Simulation summary

[r2SCAN] hexagonal Ga2Mn3Ho3Si (P-62m, #189): averaged Ho self-IFC = 111 N/m, averaged Mn self-IFC = 83 N/m, averaged Ga self-IFC = 105 N/m, averaged Si self-IFC = 112 N/m
[r2SCAN] orthorhombic GaScMnS4 (Pnma, #62): averaged Mn self-IFC = 70 N/m, averaged Sc self-IFC = 117 N/m, averaged Ga self-IFC = 186 N/m, averaged S self-IFC = 126 N/m
[r2SCAN] monoclinic Hf2Gd2O7 (C2/m, #12): averaged Gd self-IFC = 236 N/m, averaged Hf self-IFC = 500 N/m, averaged O self-IFC = 202 N/m
[r2SCAN] Ba2CuWO6 (I4/mmm): averaged Ba self-IFC = 107 N/m, averaged Cu self-IFC = 163 N/m, averaged W self-IFC = 585 N/m, averaged O self-IFC = 187 N/m
[r²SCAN+U] tetragonal CaMnSe2O8 (I-4m2, #119): averaged Ca self-IFC = 148 N/m, averaged Mn self-IFC = 71 N/m, averaged Se self-IFC = 949 N/m, averaged O self-IFC = 263 N/m
[r2SCAN] tetragonal CoZnON (P4/nmm, #129): averaged Zn self-IFC = 145 N/m, averaged Co self-IFC = 279 N/m, averaged O self-IFC = 169 N/m, averaged N self-IFC = 219 N/m
[r2SCAN] tetragonal Cu3ErBa2O6 (P4/mmm, #123): averaged Ba self-IFC = 94 N/m, averaged Er self-IFC = 168 N/m, averaged Cu self-IFC = 227 N/m, averaged O self-IFC = 151 N/m
[r2SCAN] monoclinic CrBiO4F (C2/m, #12): averaged Bi self-IFC = 167 N/m, averaged Cr self-IFC = 983 N/m, averaged O self-IFC = 246 N/m, averaged F self-IFC = 86 N/m
[r2SCAN] cubic PbTm3C (Pm-3m, #221): averaged Tm self-IFC = 128 N/m, averaged Pb self-IFC = 76 N/m, averaged C self-IFC = 152 N/m
[r²SCAN+rVV10] orthorhombic Na2HPO3·5H2O (Pmn21, #31): averaged Na self-IFC = 58 N/m, averaged H self-IFC = 254 N/m, averaged P self-IFC = 976 N/m, averaged O self-IFC = 461 N/m
[r²SCAN+U] Ca2MnSbO6 (P21/m): averaged Ca self-IFC = 129 N/m, averaged Mn self-IFC = 266 N/m, averaged Sb self-IFC = 607 N/m, averaged O self-IFC = 195 N/m
[r2SCAN] monoclinic TaAgO2F2 (P21/m, #11): averaged Ag self-IFC = 61 N/m, averaged Ta self-IFC = 646 N/m, averaged O self-IFC = 249 N/m, averaged F self-IFC = 133 N/m